DFT results

| Formula | Space group | Functional | Remark | Result |
|---|---|---|---|---|
| Cd2TeSe | No. 115 | BLYP | - | volume of the conventional unit cell 136.5 Å³; number of formula units Z 1 |
| ScAgHfSe4 | Imma | MACE-MPA-0+D3(BJ) (machine-learned potential) | - | volume of the conventional unit cell 689.3 Å³; number of atoms in the cell 28 |
| Hg2Mn3S2Te3 | R3m | GGA-PBEsol | not the ground state | volume of the conventional unit cell (hexagonal axes) 834.9 Å³; number of formula units Z 3 |
| wurtzite CdTe | P63mc | DFT-LDA | - | volume of the conventional unit cell (4 atoms) 132.7 Å³ |
| LiFe6Ge5 | No. 166 | r²SCAN | - | volume of the conventional unit cell (hexagonal axes) 964.8 Å³; number of atoms in the cell 72 |
| AgIn5S8 | No. 111 | r2SCAN+rVV10 | - | volume of the conventional unit cell (Z = 1) 351.7 Å³ |
| MoTi2C2Si | No. 187 | GGA-PBE | - | volume of the conventional unit cell 144.2 Å³; number of formula units Z 2 |
| Cd3HgS3Se | No. 38 | HSE | - | volume of the conventional unit cell 424.5 Å³; number of formula units Z 2 |